Task: estimate the DFT (PBEsol) result for Cs$_{2}$Ba$_{4}$Sc$_{20}$Hf$_{2}$Ge$_{6}$N$_{17}$ (I4/mmm).
Answer: atomic volume 17.2 Å3/atom

Q: What does RPA+ on r2SCAN's orbitals give for In migration by the interstitial mechanism in Si3N4 (β-phase, charge +1) (remark: this method missed its lab check)?
A: The [0 0 1] migration barrier is 0.04 eV.

Q: What does MACE-MPA-0 (machine-learned potential) give for MgNb2Ti (P4/mmm)?
A: The lowest optical-branch frequency at the BZ center (negative for an imaginary mode) is 83.34 1/cm.

Q: What does r2SCAN meta-GGA give for Nb$_{3}$WMo (C2/m)?
A: The unscreened plasma energy of the conduction electrons is 6.51 eV, the lowest of the three principal unscreened plasma energies is 6.18 eV, the lowest-energy plasmon is 10.86 eV, the LSPR quality factor −ε′/ε″ (λ = 633 nm) is 0.14, the solar absorptivity of the opaque material is 33 % and the VLT (10 nm film) is 17 %.

Task: estimate the r2SCAN+rVV10 result for BiAs$_{2}$Te$_{3}$ (P$\bar{3}$m1).
Answer: modulus of elasticity in shear 23 GPa and elastic modulus 57 GPa

Task: estimate the r2SCAN meta-GGA result for KNaRe$_{2}$O$_{8}$ (C2/m).
Answer: ΔE$_{f}$ -1.97 eV per atom

Task: estimate the r2SCAN meta-GGA result for Y$_{3}$Cu$_{4}$Si$_{4}$ (Immm).
Answer: unscreened plasma frequency 3.1 eV, RMS Fermi speed 0.57 ×10⁶ m/s, density of states at the Fermi level for both spins 0.19 per eV per atom, λ 0.17, transport electron-phonon coupling constant 0.18 and λ$_{tr}$-weighted median phonon energy 19 meV

Q: What does r2SCAN meta-GGA give for In$_{4}$NAsBi$_{2}$ (P3m1)?
A: The atomic volume is 29.5 Å3/atom.

Q: What does r2SCAN meta-GGA give for Ge3N4 (P31c)?
A: The Raman shift Δν̃ of the most intense peak is 164 1/cm, the Raman peak area percent (strongest line) is 27, the scattering efficiency of the strongest Raman line is 63 ×10⁻⁹ per cm per sr, the differential Raman cross section per unit volume summed over all lines is 230 ×10⁻⁹ per cm per sr and the average ion-clamped dielectric constant is 4.78.

Task: estimate the r2SCAN with HSE06 band edges result for Ti on Pb's site in tetragonal PbTiO3 (P4mm) (remark: further charges may be stable).
Answer: zero-phonon energy for hole capture at a centre of charge +1 1.79 eV, relaxation energy for hole capture in charge state +1 0.87 eV, average vibrational quantum for hole capture by a center of charge +1 68 meV, lower limit on the Huang–Rhys factor for hole capture by a center of charge +1 12.8 and emission maximum assuming radiative hole capture by a center of charge +1 0.92 eV

Q: What does r2SCAN+U give for SrMn(CO$_{3}$)$_{2}$ (R$\bar{3}$)?
A: The effective hole mass parallel to the ab plane is 11 mₑ.

Q: What does SOGGA give for RuPd5 (C2/m) (+1.6% uniaxial strain along [100])?
A: The DOS within ~0.2 eV of E$_{F}$ is 1.595 states/eV per atom, the strain-induced change in total energy is 2.648 meV/atom and the σ (uniaxial, tension positive) is 3.753 GPa.